DFT results

When In5AgTe8 [F-43m] is calculated with r²SCAN+rVV10, the plasma frequency is 0.58 eV, the Fermi velocity vF (rms) is 3.28 ×10⁵ m/s and the λ × ρ0 is 708 ×10⁻¹⁶ Ω m².
When Cu3ScSi2 [Immm] is calculated with DFT-r2SCAN, the plasma frequency is 3.55 eV, the Fermi velocity vF (rms) is 4.96 ×10⁵ m/s, the λ × ρ0 is 21.1 ×10⁻¹⁶ Ω m², the smallest principal plasma frequency is 2.71 eV, the largest intraband plasma frequency is 4.56 eV and the best-axis ρλ is 13.3 ×10⁻¹⁶ Ω m².
When Pt3La7 [P6_3mc] is calculated with DFT-r2SCAN, the plasma frequency is 1.76 eV, the Fermi velocity vF (rms) is 2.01 ×10⁵ m/s, the λ × ρ0 is 34.4 ×10⁻¹⁶ Ω m², the smallest principal plasma frequency is 1.62 eV, the largest intraband plasma frequency is 2.02 eV and the best-axis ρλ is 26.9 ×10⁻¹⁶ Ω m².
When Ni3CoTi8 [P4/mmm] is calculated with DFT-r2SCAN, the plasma frequency is 3.85 eV, the Fermi velocity vF (rms) is 3.46 ×10⁵ m/s, the λ × ρ0 is 12.0 ×10⁻¹⁶ Ω m², the smallest principal plasma frequency is 1.91 eV, the largest intraband plasma frequency is 4.51 eV and the best-axis ρλ is 8.80 ×10⁻¹⁶ Ω m².
We ran DFT-r2SCAN on Y4ScAg3 [Pmmm] and found that its plasma frequency is 2.64 eV, its Fermi velocity vF (rms) is 2.74 ×10⁵ m/s, its λ × ρ0 is 21.5 ×10⁻¹⁶ Ω m², its smallest principal plasma frequency is 2.05 eV, its largest intraband plasma frequency is 3.34 eV and its best-axis ρλ is 14.2 ×10⁻¹⁶ Ω m².
When Sc3MnRb3Te8 [R-3m] is calculated with r²SCAN+rVV10, the plasma frequency is 1.83 eV, the Fermi velocity vF (rms) is 4.36 ×10⁵ m/s, the λ × ρ0 is 65.6 ×10⁻¹⁶ Ω m², the smallest principal plasma frequency is 0.26 eV, the largest intraband plasma frequency is 2.23 eV and the best-axis ρλ is 44.0 ×10⁻¹⁶ Ω m².
When CaYAl4 [F-43m] is calculated with DFT-r2SCAN, the plasma frequency is 4.34 eV, the Fermi velocity vF (rms) is 5.40 ×10⁵ m/s and the λ × ρ0 is 15.6 ×10⁻¹⁶ Ω m².
We ran DFT-r2SCAN on ZnRh2Co [P4/mmm] and found that its plasma frequency is 5.19 eV, its Fermi velocity vF (rms) is 4.70 ×10⁵ m/s, its λ × ρ0 is 11.6 ×10⁻¹⁶ Ω m², its smallest principal plasma frequency is 4.91 eV, its largest intraband plasma frequency is 5.32 eV and its best-axis ρλ is 10.4 ×10⁻¹⁶ Ω m².
We ran DFT-r2SCAN on AgCuSr3 [C2/m] and found that its plasma frequency is 2.70 eV, its Fermi velocity vF (rms) is 3.89 ×10⁵ m/s, its λ × ρ0 is 28.0 ×10⁻¹⁶ Ω m², its smallest principal plasma frequency is 2.18 eV, its largest intraband plasma frequency is 3.11 eV and its best-axis ρλ is 21.8 ×10⁻¹⁶ Ω m².
When Zn6Y2Ca [P6/mmm] is calculated with DFT-r2SCAN, the plasma frequency is 4.16 eV, the Fermi velocity vF (rms) is 4.78 ×10⁵ m/s, the λ × ρ0 is 15.0 ×10⁻¹⁶ Ω m², the smallest principal plasma frequency is 3.09 eV, the largest intraband plasma frequency is 5.73 eV and the best-axis ρλ is 8.63 ×10⁻¹⁶ Ω m².
We ran DFT-r2SCAN on C15 Al2Ca and found that its plasma frequency is 6.03 eV, its Fermi velocity vF (rms) is 8.44 ×10⁵ m/s and its λ × ρ0 is 11.7 ×10⁻¹⁶ Ω m².
When ReLuRa2O6 [Fm-3m] is calculated with DFT-r2SCAN, the plasma frequency is 1.33 eV, the Fermi velocity vF (rms) is 1.39 ×10⁵ m/s and the λ × ρ0 is 52.0 ×10⁻¹⁶ Ω m².